Computed values

lithium peroxide (Li2O2) (P4_2/mnm)
functional: r²SCAN
conventional cell volume: 76.88 Å³
number of formula units Z: 2
volume per atom: 9.610 Å³

Cu2HgHfS4 (I-42m)
functional: SevenNet-l3i5 (machine-learned potential)
conventional cell volume: 348.0 Å³
number of atoms in the cell: 16
volume per atom: 21.75 Å³

Al1 Co1 Ir1 Ti1 (P4_222)
functional: r²SCAN
conventional cell volume (Z = 4): 216.2 Å³

Hf4ZrTi3O4 (Cm)
functional: r²SCAN
conventional cell volume: 341.0 Å³
number of formula units Z: 2

Rb1 Se2 Tl1 (I4/mcm)
functional: r2SCAN+rVV10
conventional cell volume (16 atoms): 487.5 Å³

Au2 Na1 Rb2 (C2/c)
functional: r²SCAN
conventional cell volume (Z = 4): 705.4 Å³

Ca2YAu3 (Cmcm)
functional: r2SCAN+rVV10
conventional cell volume: 582.5 Å³
number of atoms in the cell: 24

Hg2 Te3 Zn1 (Imm2)
functional: PBE+D3
conventional cell volume: 398.7 Å³
number of atoms in the cell: 12

Eu1 La1 O8 P1 V1 (I-4m2)
functional: PET-OMat-S (machine-learned potential)
conventional cell volume: 350.3 Å³
number of formula units Z: 2

F4 Nb1 O1 Tl1 (Ama2)
functional: r2SCAN+rVV10
conventional cell volume: 438.2 Å³
number of formula units Z: 4

Cd1 La2 S4 (I-42d)
functional: PET-MAD-S 1.6 (machine-learned potential)
conventional cell volume (28 atoms): 668.5 Å³
volume per atom: 23.88 Å³

C20H20F6O4PS12 (P-1)
functional: vdW-DF2
conventional cell volume (Z = 1): 787.7 Å³

LiCuGa2SeS3 (Cm)
functional: GGA-PBEsol
conventional cell volume: 311.9 Å³
number of atoms in the cell: 16

Co2 Cr1 (P6_3/mmc)
functional: DFT-LDA
conventional cell volume (Z = 2): 60.04 Å³

rock-salt sodium bromide
functional: PET-MAD-S 1.6+D3(BJ) (machine-learned potential)
conventional cell volume (Z = 4): 204.3 Å³

niobium pentoxide (Nb2O5) (C2/m)
functional: r2SCAN+rVV10
remark: doubtful: it relaxed to a cell whose proportions differ from the given one's by over 8%
conventional cell volume (14 atoms): 230.2 Å³

Li2NiMnO4 (P2)
functional: r2SCAN+U
conventional cell volume: 135.0 Å³
number of atoms in the cell: 16

BiAsSeTe2 (R3m)
functional: PET-OMat-S+D3(BJ) (machine-learned potential)
conventional cell volume (hexagonal axes): 428.6 Å³
number of atoms in the cell: 15
volume per atom: 28.58 Å³

germanium nitride (Ge3N4) (P31c)
functional: PET-OMAD-S (machine-learned potential)
conventional cell volume (28 atoms): 348.4 Å³
volume per atom: 12.44 Å³

RaIn2Br6 (R3)
functional: rev-vdW-DF2
conventional cell volume (hexagonal axes, 27 atoms): 1060 Å³

F4 Ni1 Zn1 (I-4)
functional: GGA-PBEsol
conventional cell volume: 207.1 Å³
number of atoms in the cell: 12

Ir2 Rh3 Sc1 (R-3m)
functional: r²SCAN
conventional cell volume (hexagonal axes): 522.4 Å³
number of atoms in the cell: 36

Cu1 Ni1 (Pm-3m)
functional: DFT-LDA
conventional cell volume: 20.89 Å³
number of atoms in the cell: 2
volume per atom: 10.44 Å³

Br6 P1 Rb3 (Fm-3m)
functional: SevenNet-0 (machine-learned potential)
conventional cell volume (Z = 4): 1570 Å³

ruthenium dioxide (RuO2) (Pa-3)
functional: rev-vdW-DF2
conventional cell volume (12 atoms): 114.2 Å³

germanium disulfide (GeS2) (Pna2_1)
functional: PET-OMAD-S+D3(BJ) (machine-learned potential)
conventional cell volume (12 atoms): 256.7 Å³

Ir2 Rh1 W1 (Cmcm)
functional: r²SCAN
conventional cell volume (16 atoms): 228.9 Å³

N3 Nb1 Zr2 (Immm)
functional: GGA-PBEsol
conventional cell volume: 136.2 Å³
number of formula units Z: 2

Mo1 N3 W2 (P-6m2)
functional: AM05
conventional cell volume: 59.69 Å³
number of atoms in the cell: 6
volume per atom: 9.947 Å³

Cs1 I3 Tl1 (Cm)
functional: r²SCAN
conventional cell volume (Z = 2): 501.9 Å³
volume per atom: 50.19 Å³

Cu12GaGe3 (P4/mmm)
functional: r²SCAN
conventional cell volume (16 atoms): 197.1 Å³

Cs5FeO4 (P21/c)
functional: r2SCAN+U+rVV10
conventional cell volume (Z = 4): 1011 Å³
volume per atom: 25.28 Å³